First-principles data

According to DFT (r2SCAN), In3Ca4 [R-3m] has a ħω_p (intraband, unscreened) of 2.67 eV, a minimum principal-axis bare plasma energy ħω_p,min of 2.32 eV, an energy of the lowest plasmon mode of 10.21 eV, a −Re(ε)/Im(ε) at a wavelength of 633 nm of 0.51, a solar absorptivity of the opaque material of 39 % and a light transmittance τv of a 10 nm layer of 33 %.

At the DFT (r2SCAN) level, Ni8ZrY3 [R3m] shows a ħω_p (intraband, unscreened) of 2.79 eV, a minimum principal-axis bare plasma energy ħω_p,min of 2.51 eV, an energy of the lowest plasmon mode of 11.04 eV, a −Re(ε)/Im(ε) at a wavelength of 633 nm of 0.50, a solar absorptivity of the opaque material of 36 % and a light transmittance τv of a 10 nm layer of 21 %.

At the DFT (r2SCAN) level, A15 Nb3Ga [Pm-3n] shows a ħω_p (intraband, unscreened) of 4.57 eV, an energy of the lowest plasmon mode of 19.78 eV, a −Re(ε)/Im(ε) at a wavelength of 633 nm of 0.02, a solar absorptivity of the opaque material of 37 %, a light transmittance τv of a 10 nm layer of 18 % and a mean imaginary dielectric constant ε₂ due to interband transitions at wavelengths of 800 to 2500 nm of 44.

At the DFT (r2SCAN) level, SnPd2SrSi [P4/nmm] shows a ħω_p (intraband, unscreened) of 4.77 eV, a minimum principal-axis bare plasma energy ħω_p,min of 2.70 eV, an energy of the lowest plasmon mode of 12.85 eV, a −Re(ε)/Im(ε) at a wavelength of 633 nm of 1.1, a solar absorptivity of the opaque material of 33 % and a light transmittance τv of a 10 nm layer of 41 %.

According to DFT (r2SCAN), BaPd4In4 [I4/m] has a ħω_p (intraband, unscreened) of 4.61 eV, a minimum principal-axis bare plasma energy ħω_p,min of 3.80 eV, an energy of the lowest plasmon mode of 9.67 eV, a −Re(ε)/Im(ε) at a wavelength of 633 nm of 0.61, a solar absorptivity of the opaque material of 39 % and a light transmittance τv of a 10 nm layer of 47 %.

At the DFT (r2SCAN) level, IrPtZn4Si2 [P-6m2] shows a ħω_p (intraband, unscreened) of 5.12 eV, a minimum principal-axis bare plasma energy ħω_p,min of 1.68 eV, an energy of the lowest plasmon mode of 18.08 eV, a solar absorptivity of the opaque material of 50 %, a light transmittance τv of a 10 nm layer of 33 % and an energy width ΔE of the hyperbolic window of 0.32 eV.

At the r2SCAN+rVV10 level, Ag3Te2Se4 [C2/m] shows a ħω_p (intraband, unscreened) of 3.29 eV, a minimum principal-axis bare plasma energy ħω_p,min of 1.36 eV, an energy of the lowest plasmon mode of 16.89 eV, a solar absorptivity of the opaque material of 47 %, a light transmittance τv of a 10 nm layer of 36 % and an energy width ΔE of the hyperbolic window of 0.46 eV.

According to DFT (r2SCAN), RuLa [P63/mmc] has a ħω_p (intraband, unscreened) of 5.06 eV, a minimum principal-axis bare plasma energy ħω_p,min of 3.14 eV, an energy of the lowest plasmon mode of 10.80 eV, a solar absorptivity of the opaque material of 44 %, a light transmittance τv of a 10 nm layer of 18 % and an energy width ΔE of the hyperbolic window of 0.00 eV.

At the DFT (r2SCAN) level, RuIr5Ga4 [P4/mmm] shows a ħω_p (intraband, unscreened) of 5.46 eV, a minimum principal-axis bare plasma energy ħω_p,min of 5.36 eV, a −Re(ε)/Im(ε) at a wavelength of 633 nm of 0.35, a solar absorptivity of the opaque material of 34 %, a light transmittance τv of a 10 nm layer of 26 % and an energy width ΔE of the hyperbolic window of 0.00 eV.

According to DFT (r2SCAN), MnNb3 [Immm] has a ħω_p (intraband, unscreened) of 4.57 eV, a minimum principal-axis bare plasma energy ħω_p,min of 3.76 eV, an energy of the lowest plasmon mode of 13.64 eV, a −Re(ε)/Im(ε) at a wavelength of 633 nm of 0.37, a solar absorptivity of the opaque material of 32 % and a light transmittance τv of a 10 nm layer of 17 %.

At the DFT (r2SCAN) level, InAgCa6 [I4/mmm] shows a ħω_p (intraband, unscreened) of 3.59 eV, a minimum principal-axis bare plasma energy ħω_p,min of 3.50 eV, an energy of the lowest plasmon mode of 9.56 eV, a −Re(ε)/Im(ε) at a wavelength of 633 nm of 2.1, a solar absorptivity of the opaque material of 28 % and a light transmittance τv of a 10 nm layer of 64 %.

According to DFT (r2SCAN), La6AuGa [I4/mmm] has a ħω_p (intraband, unscreened) of 3.06 eV, a minimum principal-axis bare plasma energy ħω_p,min of 2.71 eV, an energy of the lowest plasmon mode of 9.92 eV, a −Re(ε)/Im(ε) at a wavelength of 633 nm of 0.53, a solar absorptivity of the opaque material of 31 % and a light transmittance τv of a 10 nm layer of 18 %.

At the r2SCAN+rVV10 level, RhRb2Cl6 [Fm-3m] shows a ħω_p (intraband, unscreened) of 1.26 eV, an energy of the lowest plasmon mode of 0.64 eV, a spectral width of the transmission window above the plasmon of 2.22 eV, a solar absorptivity of the opaque material of 87 %, a light transmittance τv of a 10 nm layer of 95 % and a mean imaginary dielectric constant ε₂ due to interband transitions at wavelengths of 800 to 2500 nm of 0.35.

According to DFT (r2SCAN), Pd4Ca2Ge3 [Cmce] has a ħω_p (intraband, unscreened) of 4.06 eV, a minimum principal-axis bare plasma energy ħω_p,min of 3.92 eV, an energy of the lowest plasmon mode of 13.31 eV, a −Re(ε)/Im(ε) at a wavelength of 633 nm of 0.58, a solar absorptivity of the opaque material of 37 % and a light transmittance τv of a 10 nm layer of 38 %.

At the r2SCAN+rVV10 level, Sn3AsSe2 [I4/mmm] shows a ħω_p (intraband, unscreened) of 4.21 eV, a minimum principal-axis bare plasma energy ħω_p,min of 2.26 eV, an energy of the lowest plasmon mode of 15.79 eV, a solar absorptivity of the opaque material of 37 %, a light transmittance τv of a 10 nm layer of 10 % and an energy width ΔE of the hyperbolic window of 0.00 eV.

At the DFT (r2SCAN) level, In3Mg [Pm-3m] shows a ħω_p (intraband, unscreened) of 8.76 eV, an energy of the lowest plasmon mode of 11.40 eV, a −Re(ε)/Im(ε) at a wavelength of 633 nm of 2.5, a solar absorptivity of the opaque material of 10 %, a light transmittance τv of a 10 nm layer of 14 % and a mean imaginary dielectric constant ε₂ due to interband transitions at wavelengths of 800 to 2500 nm of 92.

According to DFT (r2SCAN), CuSc2Se [Cmcm] has a ħω_p (intraband, unscreened) of 3.11 eV, a minimum principal-axis bare plasma energy ħω_p,min of 1.83 eV, an energy of the lowest plasmon mode of 15.95 eV, a −Re(ε)/Im(ε) at a wavelength of 633 nm of 0.22, a solar absorptivity of the opaque material of 49 % and a light transmittance τv of a 10 nm layer of 52 %.

At the r2SCAN+rVV10 level, Bi2Cu2Ba [P4/nmm] shows a ħω_p (intraband, unscreened) of 4.37 eV, a minimum principal-axis bare plasma energy ħω_p,min of 2.25 eV, an energy of the lowest plasmon mode of 11.45 eV, a solar absorptivity of the opaque material of 48 %, a light transmittance τv of a 10 nm layer of 26 % and an energy width ΔE of the hyperbolic window of 0.06 eV.

According to DFT (r2SCAN), Co3NiAl4 [P4/mmm] has a ħω_p (intraband, unscreened) of 4.13 eV, an energy of the lowest plasmon mode of 19.29 eV, a −Re(ε)/Im(ε) at a wavelength of 633 nm of 0.00, a solar absorptivity of the opaque material of 46 %, a light transmittance τv of a 10 nm layer of 35 % and a mean imaginary dielectric constant ε₂ due to interband transitions at wavelengths of 800 to 2500 nm of 24.

According to DFT (r2SCAN), In2Mg3Ca [C2/m] has a ħω_p (intraband, unscreened) of 3.99 eV, a minimum principal-axis bare plasma energy ħω_p,min of 3.06 eV, an energy of the lowest plasmon mode of 11.24 eV, a −Re(ε)/Im(ε) at a wavelength of 633 nm of 0.53, a solar absorptivity of the opaque material of 30 % and a light transmittance τv of a 10 nm layer of 18 %.

At the DFT (r2SCAN) level, RhCoP [P4/nmm] shows a ħω_p (intraband, unscreened) of 2.56 eV, a minimum principal-axis bare plasma energy ħω_p,min of 2.27 eV, an energy of the lowest plasmon mode of 22.00 eV, a solar absorptivity of the opaque material of 51 %, a light transmittance τv of a 10 nm layer of 22 % and an energy width ΔE of the hyperbolic window of 0.00 eV.

At the DFT (r2SCAN) level, BiZr2Sb2 [P4/mbm] shows a ħω_p (intraband, unscreened) of 3.10 eV, a minimum principal-axis bare plasma energy ħω_p,min of 2.90 eV, an energy of the lowest plasmon mode of 16.82 eV, a solar absorptivity of the opaque material of 46 %, a light transmittance τv of a 10 nm layer of 22 % and an energy width ΔE of the hyperbolic window of 0.00 eV.

At the r2SCAN+rVV10 level, Th2AcLaAs4 [P2/m] shows a ħω_p (intraband, unscreened) of 4.18 eV, a minimum principal-axis bare plasma energy ħω_p,min of 4.10 eV, an energy of the lowest plasmon mode of 1.30 eV, a spectral width of the transmission window above the plasmon of 0.34 eV, a solar absorptivity of the opaque material of 60 % and a light transmittance τv of a 10 nm layer of 52 %.

According to DFT (r2SCAN), NbMnB [P-62m] has a ħω_p (intraband, unscreened) of 2.25 eV, a minimum principal-axis bare plasma energy ħω_p,min of 1.95 eV, an energy of the lowest plasmon mode of 23.41 eV, a solar absorptivity of the opaque material of 43 %, a light transmittance τv of a 10 nm layer of 14 % and an energy width ΔE of the hyperbolic window of 0.00 eV.